Calculated properties

At the r2SCAN level, Gd2GeO5 in P21/c shows a m_h* (5° from c*) of 1.1 m0, a b-axis hole mass m_h,b of 8.0 m0 and a hole band mass in a direction inclined at 5° to [100] of 15 m0.

According to r2SCAN, PbAl4O7 in Pmn21 has a b-axis hole mass m_h,b of 1.9 m0, a m_h* (∥ c) of 3.1 m0 and a hole effective mass along a of 5.2 m0.

At the r2SCAN level, CaPt(BO3)2 in R-3 shows a m_h* (ab plane) of 2.6 m0 and a m_h* (∥ c) of 2.1 m0.

According to r2SCAN, Tl2ThF6 in P-62m has a m_h* (ab plane) of 3.5 m0 and a m_h* (∥ c) of 1.7 m0.

At the r2SCAN+rVV10 level, Cs4PbO3 in P21 shows a b-axis hole mass m_h,b of 8.1 m0, a hole mass 2° off the bc-plane normal of 16 m0 and a hole mass 2° off the c-axis of 46 m0.

At the r2SCAN level, CuZrF6 in C2/m shows a hole effective mass m_h* at 20° to the [101] axis of 15 m0 and a b-axis hole mass m_h,b of 46 m0.

At the r2SCAN+U level, Ni2FeV3(PO4)6 in P1 shows a hole effective mass m_h* at 16° to the [1−1−1] axis of 32 m0.

According to r2SCAN, Ag4MnGe2S7 in Cc has a hole mass 4° off the c-axis of 1.8 m0, a b-axis hole mass m_h,b of 2.5 m0 and a hole mass 4° off the bc-plane normal of 6.2 m0.

At the r2SCAN+rVV10 level, C13H11ClN2O7 in P-1 shows a hole effective mass m_h* at 8° from [010] of 20 m0.

At the r2SCAN+rVV10 level, C12H30IKN6O6 in R-3 shows a m_h* (ab plane) of 6.8 m0.

According to r2SCAN+U, FeSb2O4 in P42/m has a m_h* (ab plane) of 44 m0.

At the r2SCAN+rVV10 level, PtVSe4 in Cm shows a hole mass 12° off the bc-plane normal of 0.63 m0, a hole mass 12° off the c-axis of 1.4 m0 and a b-axis hole mass m_h,b of 1.6 m0.